First-principles data

intermetallic Ce₅Ir₄ [Pnma]
functional: r²SCAN
states at the Fermi level: 1.56 per eV per atom

europium lutetium selenide EuLu₂Se₄ [Pnma]
functional: r2SCAN+rVV10
energy above hull: 0.0 meV/atom
cohesive energy: 5.39 eV/atom
density: 7.53 g/cm³
expt.: density 7.17 g/cm³ (CaFe2O4 type, X-ray density)

ordered Hf₀.₇₅Zr₀.₂₅S₂ [R-3m]
functional: r2SCAN + spin-orbit coupling
r2SCAN gap with the coupling: 1.20 eV

lutetium nitride LuN [Fm-3m], at the r2SCAN geometry
functional: mTASK
calculated band gap: 0.85 eV
expt.: band gap 1.6 eV (rock-salt)

Al₂O₃(0001) (R-3c) covered by MnTe(0001) (P6₃/mmc)
functional: r2SCAN+rVV10 with HSE06 band edges
valence offset (film less substrate): 0.938 eV
conduction offset (film less substrate): -6.19 eV

bismuth cobalt selenide BiCoSe₂ [R-3m]
functional: r²SCAN
permittivity at 633 nm (ε1): 2.4
permittivity at 633 nm (ε2): 18

scandium cobalt silicide Sc₂Co₃Si [P6₃/mmc]
functional: r²SCAN
mean Bader basin volume (Sc): 10.5 Å³
mean Bader basin volume (Co): 14.9 Å³
mean Bader basin volume (Si): 17.3 Å³

Cs3Cr2Br9 [P63/mmc], at 300 K
functional: r2SCAN+U+rVV10
lattice thermal conductivity within one 100 nm grain (a): 0.43 W/(m K)
lattice thermal conductivity within one 100 nm grain (b): 0.43 W/(m K)
lattice thermal conductivity within one 100 nm grain (c): 0.41 W/(m K)

PtBi2 [P31m]
functional: r2SCAN+rVV10
states at Fermi level with spin-orbit coupling: 0.28 per eV per atom

potassium copper rhodium fluoride KCuRhF₆ [Imma]
functional: HSE06
sizes of the largest moments within atomic spheres (Cu): 0.82 μB

ScAg₃AsPO₈ [Cm]
functional: rMS-RPBEl
volume: 13.9 Å³ per atom

LiSrTa₂O₆(OH) [Ama2]
functional: r²SCAN
electron mass (along a): 0.30 m_e
electron mass (along b): 0.32 m_e

lanthanum scandium germanide LaScGe₂ [Pnma]
functional: r²SCAN
plasma frequency: 2.22 eV
rms Fermi velocity: 2.75 ×10⁵ m/s
resistivity times mean free path: 28.8 ×10⁻¹⁶ Ω m²
lowest plasma frequency: 1.43 eV
highest plasma frequency: 3.17 eV
resistivity times mean free path along best axis: 14.5 ×10⁻¹⁶ Ω m²

Sc₂SbTe [R-3m]
functional: r2SCAN+rVV10
reflectance (450 nm): 35 %
reflectance (550 nm): 35 %
reflectance (633 nm): 33 %
reflectance (650 nm): 33 %

Ag₂MnSb₂S₆ [C2/m]
functional: r²SCAN
elastic constant (C44): 13.8 GPa
elastic constant (C55): 20.4 GPa
elastic constant (C66): 31.0 GPa
elastic constant (C15): -0.2 GPa
elastic constant (C25): 2.8 GPa
elastic constant (C35): 5.3 GPa

CuAuCdGeS3Te [P1], at 2 GPa
functional: r²SCAN
lowest optical phonon at the zone centre (negative if imaginary): 38.88 cm⁻¹

zirconium titanium antimonide ZrTiSb [P4/nmm]
functional: HSE06
density of states within about 0.2 eV of the Fermi level: 0.482 states/eV per atom

iron indium aluminum oxide FeIn₂AlO₆ [P-6m2]
functional: the RPA on the spins' coupling (on r2SCAN+U's orbitals)
lead of parallel spins by the RPA: -195 meV per magnetic atom
coupling across one anion by the RPA: -48.7 meV

Sc2CuGa8 [P4/mmm], (113) surface
functional: r²SCAN
surface energy: 0.80 J/m²

sodium iron nitride NaFeN [P2₁/c]
functional: r²SCAN
hole mass (at 13° from c): 1.3 m_e
hole mass (along b): 1.8 m_e
hole mass (at 13° from the normal to the bc plane): 6.2 m_e

calcium copper silicide Ca₂Cu₃Si [Cm]
functional: r²SCAN
mean Bader charge (Ca): 1.35 e
mean Bader charge (Cu): -0.63 e
mean Bader charge (Si): -0.82 e

marcasite-type FeSe₂, (010) plane strained biaxially by +3%, remaining dimensions unchanged
functional: r2SCANh
calculated band gap: 1.50 eV
expt.: unstrained FeSe2 (Pnnm): band gap 0.9 eV

BN [F-43m], Si on B's site next to Si on B's site
functional: HSE06
binding energy (positive if they attract) (Si_B(+1) + Si_B(+1) → Si_B–Si_B(+2)): -0.87 eV
binding energy (positive if they attract) (Si_B(0) + Si_B(+1) → Si_B–Si_B(+1)): 0.85 eV
binding energy (positive if they attract) (Si_B(-1) + Si_B(+1) → Si_B–Si_B(0)): 2.20 eV

strontium magnesium ruthenium oxide Sr₂MgRuO₆ [C2/m]
functional: r²SCAN
magnetisation: 0.19 T
spin polarisation at Fermi level: 100 %

intermetallic MnCu₂ [Cmme]
functional: r²SCAN
formation energy: -0.01 eV per atom

intermetallic Zr₄RuPd [P4/mmm]
functional: HSE03
density of states within about 0.4 eV of the Fermi level: 0.660 states/eV per atom

hafnium iron selenide Hf₆FeSe₂ [P31m], P replacing Se, 1/6 substitution
functional: PBEsol+DMFT
largest lasting moment of a d shell in the paramagnet: 0.199 μB
largest instantaneous moment of a d shell: 1.739 μB

beryllium germanide Be₂Ge [Fm-3m]
functional: SevenNet-0 (machine-learned potential)
longitudinal speed of sound in a polycrystal: 5.521 km/s
transverse speed of sound in a polycrystal: 2.229 km/s
elastic Debye temperature: 316.0 K

barium calcium telluride Ba₂CaTe₃ [P-3m1], Ba-on-Ca antisite, in the growth environment that most promotes this defect
functional: r2SCAN+rVV10 with HSE06 band edges
formation energy with Fermi level at valence band top (charge 0): 0.21 eV

CaCO₃·6H₂O [C2/c]
functional: r2SCAN+rVV10 shifted to the HSE06 gap
onset of direct absorption at 1 per μm: 8.17 eV
calculated onset above band gap: 1.16 eV
onset of direct absorption at 10 per μm: 8.55 eV
direct absorption at 589 nm: 0.00 per μm
efficiency of an ideal solar cell 0.5 μm thick by direct absorption: 0.0 %

IrGe4 [P3121], +2% uniaxial strain along [11-20], other dimensions held
functional: HSE06
calculated band gap: 0.00 eV

intermetallic Nb₂Pd₉In [P4/mmm]
functional: r²SCAN
bulk modulus: 190 GPa